DFT results

Q: What does DFT (r2SCAN) give for CuInO(PO4) (space group Pnma)?
A: The average Bader charge of Cu is 1.23 e, the average Bader charge of In is 2.07 e, the average Bader charge of P is 3.89 e and the average Bader charge of O is -1.44 e.

Task: estimate the DFT (r2SCAN) result for Pb2O3 (space group P2_1/c).
Answer: average Bader charge of Pb 1.74 e and average Bader charge of O -1.16 e

Task: estimate the DFT (r2SCAN) result for Y3Pt2Si4 (space group C2/m).
Answer: average Bader charge of Y 1.80 e, average Bader charge of Pt -2.24 e and average Bader charge of Si -0.23 e

Q: What does DFT (r2SCAN) give for LiAgF5 (space group I-4)?
A: The average Bader charge of Li is 0.92 e, the average Bader charge of Ag is 1.84 e and the average Bader charge of F is -0.55 e.

Q: What does DFT (r2SCAN) give for Ho3Ga2 (space group I4/mcm)?
A: The average Bader charge of Ho is 1.32 e and the average Bader charge of Ga is -1.98 e.

Q: What does r²SCAN+rVV10 give for RbCl5 (space group Cm)?
A: The average Bader charge of Rb is 0.88 e and the average Bader charge of Cl is -0.18 e.

Q: What does DFT (r2SCAN) give for CaMg14Ga (space group Amm2)?
A: The average Bader charge of Ca is 1.17 e, the average Bader charge of Mg is 0.13 e and the average Bader charge of Ga is -2.40 e.

Task: estimate the DFT (r2SCAN) result for RbPaAs2O6 (space group R-3).
Answer: average Bader charge of Rb 0.87 e, average Bader charge of Pa 3.08 e, average Bader charge of As 1.75 e and average Bader charge of O -1.24 e

Task: estimate the DFT (r2SCAN) result for Zr2TaC2 (space group C2/c).
Answer: average Bader charge of Zr 1.58 e, average Bader charge of Ta 1.14 e and average Bader charge of C -2.15 e

Q: What does DFT (r2SCAN) give for Ce3CuGeS7 (space group P6_3)?
A: The average Bader charge of Ce is 1.91 e, the average Bader charge of Cu is 0.40 e, the average Bader charge of Ge is 1.43 e and the average Bader charge of S is -1.08 e.

Task: estimate the r²SCAN+U result for CaFe2O(BO3)2 (space group R32).
Answer: average Bader charge of Ca 1.66 e, average Bader charge of Fe 1.88 e, average Bader charge of B 2.42 e and average Bader charge of O -1.47 e

Q: What does DFT (r2SCAN) give for BaCuN (space group P4_2/mmc)?
A: The average Bader charge of Ba is 1.30 e, the average Bader charge of Cu is 0.25 e and the average Bader charge of N is -1.55 e.

Q: What does DFT (r2SCAN) give for Ti3Rh2 (space group P4/mmm)?
A: The average Bader charge of Ti is 1.01 e and the average Bader charge of Rh is -1.51 e.

Task: estimate the r²SCAN+U result for Fe2VO3(PO4) (space group Cm).
Answer: average Bader charge of Fe 1.56 e, average Bader charge of V 2.33 e, average Bader charge of P 3.89 e and average Bader charge of O -1.34 e

Task: estimate the r²SCAN+U result for Tl2Ba2CuO6 (space group Cmce).
Answer: average Bader charge of Tl 1.40 e, average Bader charge of Ba 1.56 e, average Bader charge of Cu 1.10 e and average Bader charge of O -1.17 e

Task: estimate the DFT (r2SCAN) result for BaIrGe2 (space group Cmcm).
Answer: average Bader charge of Ba 1.24 e, average Bader charge of Ir -1.17 e and average Bader charge of Ge -0.03 e